{"compound": "BiAlS", "space_group": "#12", "method": "r²SCAN+rVV10", "formation energy [eV per atom]": -0.63}
{"compound": "CdCl2-type nickel chloride", "method": "BEEF-vdW", "formation energy [eV per atom]": -0.77, "experiment": "formation enthalpy -305.5 kJ/mol (CdCl2 type)"}
{"compound": "MgCdSn2(SO4)6", "space_group": "R3", "method": "r²SCANh", "formation energy [eV per atom]": -1.62}
{"compound": "MgNiIn₂", "space_group": "#63", "method": "DFT-r2SCAN", "formation energy [eV per atom]": -0.18}
{"compound": "strontium zinc niobate", "space_group": "#164", "method": "DFT-r2SCAN", "formation energy [eV per atom]": -3.01}
{"compound": "ScLaZnIn", "space_group": "F-43m", "method": "DFT-r2SCAN", "formation energy [eV per atom]": -0.42}
{"compound": "BaAg2O4", "space_group": "I41/a", "method": "DFT-r2SCAN", "formation energy [eV per atom]": -1.07}
{"compound": "FeAgAl2", "space_group": "Fm-3m", "method": "DFT-r2SCAN", "formation energy [eV per atom]": -0.06}